{"compound": "CaEu2I6", "space_group": "P-31m", "method": "r2SCAN+rVV10", "Ca-site Vzz [×10²¹ V/m²]": 0.25, "ηQ(Ca)": 0.00, "Ca quadrupolar coupling magnitude [MHz]": 0.242, "highest Ca NQR frequency [MHz]": 0.052, "Eu-site Vzz [×10²¹ V/m²]": -0.21, "ηQ(Eu)": 0.00}
{"compound": "Pt4BiP", "space_group": "C2/m", "method": "r2SCAN", "Bi-site Vzz [×10²¹ V/m²]": -31.2, "ηQ(Bi)": 0.71, "Bi quadrupolar coupling magnitude [MHz]": 318, "highest Bi NQR frequency [MHz]": 50.8, "P-site Vzz [×10²¹ V/m²]": -3.01, "ηQ(P)": 0.16}